r2SCAN shifted to the HSE06 gap run on MgMnHfSe4 (space group Imma) finished: calculated onset above band gap = 1.01 eV, onset of direct absorption at 10 per μm = 2.36 eV, direct absorption at 589 nm = 1.6 per μm, efficiency of an ideal solar cell 0.5 μm thick by direct absorption = 12.1 %
r2SCAN+U run on monoclinic B4 Mo3 O12 Pb1 (space group C2, no. 5) finished: energy above hull = 53 meV/atom, density = 5.40 g/cm³, formation energy with spin-orbit coupling = -2.254 eV/atom